formula  space group  functional  remark  result
barium strontium titanium fluoride (BaSrTiF<sub>6</sub>)  P4/nmm  r²SCAN+U  -  unit cell volume 297.0 Å³; number of atoms in the cell 18
TiMoN2  P63/mmc  SevenNet-l3i5 (machine-learned potential)  -  unit cell volume (Z = 2) 80.43 Å³
chromium silver telluride (CrAgTe<sub>4</sub>)  P2/m  PET-OMat-S (machine-learned potential)  not the ground state  cell volume (6 atoms) 170.8 Å³; volume per atom 28.46 Å³
AlB3P4  P-43m  PBE  -  cell volume (Z = 1) 111.7 Å³
PtI<sub>3</sub>Cl  Cc  r²SCAN  -  cell volume V 739.6 Å³; number of atoms in the cell 20; volume per atom 36.98 Å³
MgBi2O6  P-31m  r²SCAN  -  unit cell volume (Z = 1) 115.9 Å³
Ti3Nb3Al2C4  P3m1  PET-OMAD-S (machine-learned potential)  -  cell volume V (12 atoms) 153.2 Å³
BiTeCl  P6<sub>3</sub>mc  r²SCANh  -  unit cell volume (6 atoms) 207.6 Å³
CdHg3STe3  R3m  PBEsol  -  unit cell volume (hexagonal axes) 768.9 Å³; number of formula units Z 3
Zr4Nb4SiGe3  I4mm  PET-MAD-S 1.6 (machine-learned potential)  -  cell volume V 448.6 Å³; number of formula units Z 2
lithium calcium silicide (Li<sub>2</sub>CaSi)  F-43m  PET-OMat-S (machine-learned potential)  -  cell volume (16 atoms) 318.1 Å³
CuAu-ordered Ga2PAs  P-4m2  r²SCAN  -  volume of the conventional unit cell 85.99 Å³; number of formula units Z 1; volume per atom 21.50 Å³
lithium chromium selenide (LiCr<sub>5</sub>Se<sub>8</sub>)  C2/m  r²SCAN  -  unit cell volume 572.0 Å³; number of atoms in the cell 28; volume per atom 20.43 Å³
titanium indium gallium selenide (Ti<sub>6</sub>InGaSe)  F-43m  r²SCAN+SOC  -  volume of the conventional unit cell (36 atoms) 659.2 Å³
CsNO<sub>2</sub>  Imm2  vdW-DF3-opt2  -  conventional cell volume (Z = 2) 197.3 Å³
Zn2BiSb3  P21/c  r²SCAN  -  volume of the unit cell 766.8 Å³; number of atoms in the cell 24
CsNO<sub>3</sub>  Pmmn  HSE06+D3  -  cell volume 173.8 Å³; number of formula units Z 2; volume per atom 17.38 Å³
lithium gold silicide (LiAu<sub>2</sub>Si)  Fm-3m  r²SCAN+rVV10  -  cell volume V 238.7 Å³; number of atoms in the cell 16
calcium lanthanum selenide (Ca<sub>2</sub>LaSe<sub>3</sub>)  Immm  r²SCAN+rVV10  -  volume of the conventional unit cell 318.5 Å³; number of formula units Z 2
mercury zinc sulfide (HgZnS<sub>2</sub>)  R3m  CHGNet 0.3.0 (machine-learned potential)  -  unit cell volume (hexagonal axes) 281.5 Å³; number of formula units Z 3; volume per atom 23.46 Å³
LuPd3  Pm-3m  LDA  -  conventional cell volume (4 atoms) 62.98 Å³; volume per atom 15.74 Å³
zinc sulfide (ZnS)  P6<sub>3</sub>/mmc  PBE  -  unit cell volume (Z = 2) 66.82 Å³; volume per atom 16.70 Å³
Au-Ag compound Au<sub>4</sub>Ag<sub>3</sub>  I4/mmm  EAM (force field)  -  volume of the unit cell (Z = 2) 236.9 Å³
CaUSi<sub>2</sub>O<sub>7</sub>  C2  r²SCAN+U  -  cell volume 297.2 Å³; number of formula units Z 2
hafnium zirconium nitride (HfZr<sub>3</sub>N<sub>4</sub>)  R-3m  r²SCAN  -  cell volume (hexagonal axes) 286.6 Å³; number of atoms in the cell 24
cobalt silicide (Co<sub>2</sub>Si)  Fm-3m  PBEsol  -  cell volume V 141.6 Å³; number of formula units Z 4
Li2CdSnSe2Te2  C2  PBEsol+D3  -  cell volume V 444.3 Å³; number of formula units Z 2; volume per atom 27.77 Å³
Pb<sub>4</sub>H<sub>8</sub>N<sub>2</sub>S<sub>2</sub>  C2/c  rev-vdW-DF2  -  unit cell volume (64 atoms) 1102 Å³; volume per atom 17.22 Å³
LaBiO2Te  I4mm  r²SCAN+rVV10  -  conventional cell volume 209.8 Å³; number of atoms in the cell 10; volume per atom 20.98 Å³
CdB2ZrS3O3  P1  r²SCAN  -  unit cell volume 172.1 Å³; number of atoms in the cell 10
Cs2Sn2S5  C2/c  r²SCAN+rVV10  -  conventional cell volume (Z = 4) 1105 Å³; volume per atom 30.69 Å³
LaTiSbS<sub>6</sub>  Pnma  r²SCAN+rVV10  -  conventional cell volume (Z = 4) 870.5 Å³